Simulation summary

compound & space group & method & DOS at the Fermi level [per eV per atom] \\
\hline
intermetallic Mg$_5$Ag$_4$Ga$_4$ & I4/m, #87 & r2SCAN & 0.33 \\
intermetallic Ba$_2$Mg$_5$Zn$_3$ & Ibam, #72 & r2SCAN & 0.58 \\
Y$_2$Ru$_2$B$_2$C & C2/m, #12 & r2SCAN & 0.35 \\
intermetallic Ca$_8$AgAu$_2$ & Cm, #8 & r2SCAN & 0.78 \\
intermetallic Sc$_2$RhCu & Fm$\bar{3}$m, #225 & r2SCAN & 0.60 \\
intermetallic Ba$_2$Ir$_3$Al$_9$ & C2/c, #15 & r2SCAN & 0.34 \\
cesium americium telluride CsAmTe$_2$ & R$\bar{3}$m, #166 & r2SCAN+rVV10 & 0.76 \\
chromium vanadium selenide CrV$_3$Se$_6$ & R3, #146 & r2SCAN & 0.69 \\
Fr2MoI6 & Fm-3m & r2SCAN+U+rVV10 & 1.26 \\
intermetallic Rh$_2$NiSn & I4/mmm, #139 & r2SCAN & 0.66 \\
PdF4 & Cmce & r2SCAN+rVV10 & 0.39 \\
calcium ruthenium tin silicide Ca$_2$Ru$_2$SnSi & P4mm, #99 & r2SCAN & 0.34 \\
MgSnBi2 & I-42d & r2SCAN+rVV10 & 0.002 \\
intermetallic TaNi$_{15}$Zn$_4$ & P4/mmm, #123 & r2SCAN & 0.55 \\
intermetallic Nd$_8$CoGa$_3$ & P6$_3$mc, #186 & r2SCAN & 0.25 \\
La2CuGa3 & Pmm2 & r2SCAN & 0.81 \\
intermetallic TiNb$_2$Ir$_9$ & P4/mmm, #123 & r2SCAN & 0.42 \\
intermetallic Zr$_4$Ir$_3$Pt & Pm, #6 & r2SCAN & 0.74 \\
Co2NbSe3 & P21/m & r2SCAN+rVV10 & 0.044 \\
Nb6PdPt & I4/mmm & r2SCAN & 1.01 \\
Mg5Pd6Al & Immm & r2SCAN & 0.38 \\
Hf2Be2Tl & Cmmm & r2SCAN & 0.42 \\
cesium lead bromide Cs$_3$Pb$_2$Br$_9$ & P$\bar{3}$m1, #164 & r2SCAN+rVV10 & 0.086 \\
yttrium vanadium germanide YV$_2$Ge$_2$ & I4/mmm, #139 & r2SCAN & 0.42 \\
intermetallic Y$_2$AgZn$_7$ & P$\bar{4}$m2, #115 & r2SCAN & 0.49 \\
gold tin germanide Au$_6$Sn$_{12}$Ge & R$\bar{3}$, #148 & r2SCAN & 0.32 \\
intermetallic La$_5$Pb$_3$ & P6$_3$/mcm, #193 & r2SCAN & 0.51 \\
intermetallic TaRu$_3$ & P$\bar{6}$m2, #187 & r2SCAN & 0.95 \\
intermetallic CaNi$_3$ & R$\bar{3}$m, #166 & r2SCAN & 0.69 \\
intermetallic CaLa$_2$In$_3$ & P$\bar{3}$m1, #164 & r2SCAN & 0.58 \\
intermetallic YPd$_6$Zn$_5$ & Cmmm, #65 & r2SCAN & 0.28 \\
intermetallic Zr$_3$TiZn$_8$ & R3m, #160 & r2SCAN & 0.43 \\